Compound & Symmetry & Case & Method & Remark & Minimum first-shell coordination distance d_min of Cl [Å] & Maximum distance from Cl to its first-shell neighbors [Å] \\
\hline
tetragonal Cs2YbCl4 & I4/mmm, No. 139 & +1.5% biaxial strain in (001), no Poisson relaxation & GGA-PBEsol & doubtful & 2.662 & 2.673 \\